Simulation summary

At the r2SCAN+rVV10 level, beta-Hg3K2Ge2S8 (at 300 K) shows a κph of 0.82 W m-1 K-1, an isotope-pure lattice thermal conductivity (LTC) of 0.82 W m-1 K-1, a κph with boundary scattering for 100 nm grains of 0.65 W m-1 K-1, a lattice contribution to the thermal diffusivity of 0.55 mm²/s, a CV/V of 1.48 MJ/(m³ K) and a Cv-weighted anharmonic phonon linewidth as % of frequency of 3.4.
According to r2SCAN, a neutral H interstitial (H_i) in Hf4BN2 (space group Cmcm, orthorhombic) (42-atom cell) has a maximum host-atom displacement of 0.045 angstrom.
At the r2SCAN level, IrFeTi4 (space group P4/mmm, tetragonal) shows a g(EF) of 0.70 per eV per atom.
At the r2SCAN level, CaCu2O4 (space group Pmna) shows a Ca phonon band center of 209 cm-1, a Cu phonon band center of 282 cm-1 and an O phonon band center of 456 cm-1.
At the r2SCAN level, PtK3O2 (space group Pnnm, orthorhombic) shows a calculated Eg (direct) of 0.39 eV and a bandgap calculated with spin–orbit coupling (SOC) of 0.40 eV.
According to HSE06, ZnBeSi2Sb2P2 (space group C2, monoclinic) has a harmonic mean of the directional hole effective masses of 0.209 m_0 and a mixing energy relative to BeZnSi2P4 and BeZnSi2Sb4 in the I-4 structure of 82.28 meV per atom.
At the r2SCAN shifted to the HSE06 gap level, RuCuLiF6 (space group Pc, monoclinic) shows a refractive index at 589 nm in a direction 51° from the a axis of 2.31, a real part of the refractive index for E ∥ b at 589 nm of 3.16 and a principal refractive index at 589 nm (axis inclined 27° to c) of 3.24.
At the r2SCAN level, TiPd2Ag (space group P4/mmm) shows a reflectance at 450 nm of 50 %, a reflectance at 550 nm of 53 %, a reflectance at 633 nm of 57 % and a reflectance at 650 nm of 56 %.
According to r2SCAN with HSE06 band edges, a Hf2Si contact to 3C-SiC (001) (remark: this method failed its lab check) has an Ec − EF at the interface of 0.59 eV and an EF − Ev at the interface of 1.63 eV.
At the r2SCAN level, MgGa2SiN4 (space group Pmn21) shows an ε_inf of 4.68.
According to r2SCAN+rVV10, NbAuSbTe4 (space group Amm2, orthorhombic) has a net magnetic moment μ of 0.00 μB/atom.
According to PET-MAD-S 1.6 (machine-learned potential), In3NSb2 (space group P3m1) has a wavenumber of the lowest-lying optical phonon at the Brillouin zone centre (negative if imaginary) of 28.31 cm-1.
At the r2SCAN+rVV10 level, tetragonal NbO2 (100) covered by fcc Cu (110) (remark: this method failed a lab check: work of separation) shows a work of separation W_sep of 1.12 J/m².
At the r2SCAN level, Cr4FeCuSe4S4 (space group F-43m, cubic) shows a magnetic transition temperature (MFA) of 266 K.
According to r2SCAN+rVV10 with HSE06 band edges, a vacancy on the O sublattice (V_O) in MoZnTeO6 (space group P2_12_12, orthorhombic) (site 4c at 0.15 0.28 0.57) has a (2+/1+) level relative to the valence band maximum of 3.02 eV and a (2+/1+) level's depth below the conduction band minimum of 1.11 eV.
At the r2SCAN level, Al4Pt3PdSr2 (space group P-4m2, tetragonal) shows a 11 component of the elastic stiffness tensor in Voigt notation of 142 GPa, a 12 component of the elastic stiffness tensor in Voigt notation of 70.0 GPa, a 13 component of the elastic stiffness tensor in Voigt notation of 89.8 GPa, a 33 component of the elastic stiffness tensor in Voigt notation of 135 GPa, a 44 component of the elastic stiffness tensor in Voigt notation of 38.0 GPa and a 66 component of the elastic stiffness tensor in Voigt notation of 11.5 GPa.
According to r2SCAN, TiFe2Pd8 (space group C2/m) has an average atomic basin volume of titanium from Bader analysis of 9.5 Å^3, an average atomic basin volume of iron from Bader analysis of 10.8 Å^3 and an average atomic basin volume of palladium from Bader analysis of 16.1 Å^3.
At the r2SCAN level, Ag5Sc4Y (space group P4/mmm, tetragonal) shows a reflectance at 450 nm of 37 %, a reflectance at 550 nm of 36 %, a reflectance at 633 nm of 45 % and a reflectance at 650 nm of 48 %.
According to HSE06, a chemically disordered alloy of In2Si0.7Ge1.3O7 (space group C2/m, monoclinic) has a calculated band gap Eg of 4.12 eV.
According to r2SCAN on a learned potential's paths, Ba vacancy diffusion in orthorhombic BaSi2 (path: the easiest) has an Em of 1.18 eV.
According to r2SCAN, MnNb2Ti (space group I4/mmm, tetragonal) has an Im ε_inter at ħω = 0.5 eV of 66, an Im ε_inter at ħω = 0.75 eV of 51, an Im ε_inter at ħω = 1 eV of 50, an Im ε_inter at ħω = 1.25 eV of 40, an Im ε_inter at ħω = 1.5 eV of 34 and an Im ε_inter at ħω = 2 eV of 29.
According to r2SCAN, Ag4Pt3 (space group C2/m, monoclinic) has a g(EF) of 0.41 per eV per atom.
According to RPA@r2SCAN, ZnPtLa (space group P-6m2, hexagonal) has a formation energy of -0.84 eV atom⁻¹.
According to PBEsol, Ru8Si9Ge3 (space group C2) (remark: doubtful: this method may have relaxed the cell to another structure than the given one) has a me* of 1.68 m_0.